{"compound": "Ba2Ag5BiSe3S3", "space_group": "Cm", "method": "r2SCAN meta-GGA", "average nearest-neighbor distance around S (CN = 5) [Å]": 2.821, "average nearest-neighbor distance around Se (CN = 5) [Å]": 2.874}